| Formula | Space group | Theory | Result |
|---|---|---|---|
| Ag2GaBSe3S | P1 | r²SCAN+D3(BJ) | cell volume V 164.8 Å³; number of formula units Z 1 |
| In4P3N | P-43m | PET-OMAD-S (machine-learned potential) | cell volume V (8 atoms) 180.8 Å³; volume per atom 22.60 Å³ |
| NiCoGe4 | Cmmm | DFT (r2SCAN) | cell volume V 201.3 Å³; number of atoms in the cell 12 |
| Zr8CuAgGa2 | P422 | HISS | cell volume V (12 atoms) 243.8 Å³; volume per atom 20.32 Å³ |